{"formula": "SeF", "sg": "P1", "xc": "r2SCAN+rVV10", "unit cell volume [Å³]": 167.9, "number of atoms in the cell": 8, "volume per atom [Å³]": 20.99}
{"formula": "Y4Mg6SiGe3", "sg": "P1", "xc": "DFT-PBEsol", "conventional cell volume [Å³]": 307.4, "number of formula units Z": 1}
{"formula": "tetragonal HgRbCsO2", "sg": "I4mm, No. 107", "xc": "DFT (r2SCAN)", "cell volume [Å³]": 267.2, "number of formula units Z": 2, "volume per atom [Å³]": 26.72}
{"formula": "tetragonal GaCuPt2", "sg": "P4/mmm, No. 123", "xc": "HSE12s", "cell volume [Å³]": 55.84, "number of formula units Z": 1}
{"formula": "MgTe", "sg": "Fm-3m", "xc": "DFT (r2SCAN)", "unit cell volume [Å³]": 210.6, "number of atoms in the cell": 8}
{"formula": "monoclinic Al2AgCuTe4", "sg": "C2, No. 5", "xc": "DFT (r2SCAN)", "unit cell volume (16 atoms) [Å³]": 463.6, "volume per atom [Å³]": 28.98}
{"formula": "rhombohedral LuNaAs2O6", "sg": "R3, No. 146", "xc": "DFT-PBEsol", "cell volume (hexagonal axes, 30 atoms) [Å³]": 394.8}
{"formula": "tetragonal Tc5Ca4O20", "sg": "I41/a, No. 88", "xc": "DFT (r2SCAN)", "unit cell volume [Å³]": 1784, "number of formula units Z": 4, "volume per atom [Å³]": 15.38}